Computed values

Sr2Pb (space group Pnma, no. 62) by HSE06+SOC -> ni(300 K) 8.5e+16 cm^-3, ni(600 K) 1.2e+18 cm^-3, ni(900 K) 7.6e+18 cm^-3
AgCuS (space group Cmcm, no. 63) by r²SCAN+SOC (remark: The undoped crystal's own electrons and holes change the coefficient by 10 μV/K or more up to 10¹⁹ per cm³ at 600 K and up to 10²⁰ at 900 K, and the second set's often at heavier doping and lower temperature too. Those values, of which some even have their sign reversed, hang on the gap, and on giving electrons and holes the same relaxation time. r2SCAN usually makes a gap too narrow. HSE06 gives these bands a gap of 1.03 eV) -> ni(300 K) 9e+15 cm^-3, ni(600 K) 1.5e+18 cm^-3, ni(900 K) 1.1e+19 cm^-3